Crystal	Symmetry	Functional	Result
CaNiIn2	No. 63	r²SCAN	unit cell volume (16 atoms) 341.0 Å³
CsSmSiS4	No. 19	HSEsol	unit cell volume 751.2 Å³; number of atoms in the cell 28
In4BSb5	No. 44	HSE03	unit cell volume (20 atoms) 623.1 Å³
Na4LiInO4	No. 59	r²SCAN	unit cell volume 282.4 Å³; number of formula units Z 2
HfAgZn2	No. 225	mBEEF	unit cell volume (16 atoms) 259.0 Å³
Ba3O2	No. 129	rev-vdW-DF2	unit cell volume (Z = 2) 269.3 Å³; volume per atom 26.93 Å³
Au2Ni3B2	No. 12	r²SCAN	unit cell volume 154.4 Å³; number of formula units Z 2
BaSr2Ag6	No. 191	r²SCAN	unit cell volume (9 atoms) 248.9 Å³
Y5NiSe4	I4/m	r²SCAN	unit cell volume 478.8 Å³; number of atoms in the cell 20
FeRh4ZnSnPb	No. 119	GGA-PBEsol	unit cell volume 482.8 Å³; number of atoms in the cell 32
OsPt6Ni	No. 123	DFT-LDA	unit cell volume 112.6 Å³; number of formula units Z 1; volume per atom 14.07 Å³
ScHfRuCo	No. 99	r²SCAN	unit cell volume 64.73 Å³; number of atoms in the cell 4